Calculated properties

Q: What does HSE06 give for β-sodium aluminate?
A: The volume is 12.3 Å³ per atom.

Task: estimate the PBEsol result for TiW2C2 (#71).
Answer: E_form -0.38 eV atom⁻¹

Q: What does DD-RSH-CAM give for Li_Zn in orthorhombic zinc silicon nitride (remark: further charges may be stable)?
A: The ZPL of the conduction-band-to-defect transition (initial charge state 0) is 4.30 eV, the reorganisation energy λ for electron capture by a centre of charge 0 is 0.99 eV, the ⟨ħω⟩ (e⁻ capture, initial q = 0) is 77 meV, the lower bound to the Huang-Rhys S factor for electron capture at a centre in charge state 0 is 12.9, the classical barrier for electron capture by multiphonon emission at a center of charge 0 is 2.76 eV and the free-to-bound emission peak (radiative electron capture, initial q = 0) is 3.31 eV.

Q: What does r2SCAN give for CaBi2SnO6 (#146) (uniaxial strain ∥ [11-20]: +1%)?
A: The volume is 15.0 Å³ per atom.